Calculated properties

With r2SCAN with HSE06 band edges, we obtain for Cl on O's site in LiCl·H2O (space group Cmcm) (in the growth that favours it most) a ΔE<sub>f</sub>(q = +1) with the Fermi energy at the VBM of -0.31 eV and a ΔE<sub>f</sub>(q = -1) with the Fermi energy at the VBM of 6.38 eV.